1. Ti2MnCo3Sb3 (Imm2): GGA-PBE total magnetic moment per formula unit 3.00 Bohr magnetons
2. MoIn2LiF6 (Fm-3m, cubic): r2SCAN+U (remark: the magnetic order is undecided) total magnetic moment per formula unit 3.0 Bohr magnetons
3. BiMn (P6_3/mmc, hexagonal): AM05 total magnetic moment per formula unit 3.39 Bohr magnetons
4. PdFe3 (Pm-3n, cubic): r²SCAN total magnetic moment per formula unit 9.14 Bohr magnetons
5. Cu2Co2Cl6IBr (P1): HSE12 (remark: another spin order may be lower) total magnetic moment per formula unit 8.00 Bohr magnetons
6. Fe3Pt2Ni5 (P4/mmm): r²SCAN (remark: another spin order may be lower) total magnetic moment per formula unit 12.67 Bohr magnetons
7. C10H8CoN8O2 (P-1, triclinic): r2SCAN+rVV10 total magnetic moment per formula unit 0.00 Bohr magnetons
8. Li2ThMn4Ge4 (I4/mmm): r²SCAN total magnetic moment per formula unit 0.00 Bohr magnetons
9. AuSi2P3 (Imm2, orthorhombic): r²SCAN total magnetic moment per formula unit 0.00 Bohr magnetons
10. RuGdO3 (Pnma, orthorhombic): r²SCAN total magnetic moment per formula unit 0.00 Bohr magnetons
11. TlAsO2 (Pbcm, orthorhombic): r2SCAN+rVV10 total magnetic moment per formula unit 0.00 Bohr magnetons
12. PdNiCaO4 (Imma, orthorhombic): r2SCAN+U total magnetic moment per formula unit 0.00 Bohr magnetons
13. RhAgRb2Br6 (P-3m1, trigonal): r2SCAN+rVV10 total magnetic moment per formula unit 0.00 Bohr magnetons
14. LiAl(TeO3)2 (R3): HSE06+D3 total magnetic moment per formula unit 0.00 Bohr magnetons
15. Ni2PtCoN (P4/mmm, tetragonal): rev-vdW-DF2+SOC (remark: not the ground state) total magnetic moment per formula unit 0.00 Bohr magnetons
16. AmRb2Cl6 (I4/m, tetragonal): r2SCAN+rVV10 total magnetic moment per formula unit 0.00 Bohr magnetons
17. FeAuOTe (Cmme, orthorhombic): HSE total magnetic moment per formula unit 0.00 Bohr magnetons
18. Ti2NiO5 (Cmcm, orthorhombic): r²SCAN total magnetic moment per formula unit 0.00 Bohr magnetons
19. SrLaFe2O5 (P4/mmm): GGA-PBEsol (remark: another spin order may be lower) total magnetic moment per formula unit 6.75 Bohr magnetons
20. HIO (Pnma, orthorhombic): r2SCAN+rVV10 total magnetic moment per formula unit 0.00 Bohr magnetons
21. VNi3P3 (Cm): r2SCAN+rVV10 (remark: the magnetic order is undecided) total magnetic moment per formula unit 0.00 Bohr magnetons
22. AgCeRaSe3 (Cmcm, orthorhombic): r2SCAN+rVV10 total magnetic moment per formula unit 0.00 Bohr magnetons
23. GdPb14CsS16 (P4/mmm, tetragonal): r2SCAN+rVV10 (remark: the magnetic order is undecided) total magnetic moment per formula unit 7.00 Bohr magnetons
24. Ho2RuPt (I4/mmm): r²SCAN (remark: 4f moments left out) total magnetic moment per formula unit 0.00 Bohr magnetons
25. Al4GeO8 (P4_2/nnm, tetragonal): r²SCAN total magnetic moment per formula unit 0.00 Bohr magnetons
26. Cu2Co3 (Immm, orthorhombic): LDA (remark: another spin order may be lower) total magnetic moment per formula unit 4.33 Bohr magnetons
27. AlGaAsP (R3m, rhombohedral): HSE total magnetic moment per formula unit 0.00 Bohr magnetons
28. AmS2 (P21/m): HISS (remark: not the ground state) total magnetic moment per formula unit 0.07 Bohr magnetons
29. PbFCl-type NdSeF: HSE (remark: other calculations of this phase find no net moment) total magnetic moment per formula unit 3.0 Bohr magnetons
30. Ba2AmS6 (P42/nmc): r2SCAN+rVV10 total magnetic moment per formula unit 5.00 Bohr magnetons
31. MoCo3 (I4/mmm): LDA (remark: another spin order may be lower) total magnetic moment per formula unit 1.38 Bohr magnetons
32. EuC2 (I4/mmm, tetragonal): OFR2 (remark: other calculations of this phase find no net moment) total magnetic moment per formula unit 6.74 Bohr magnetons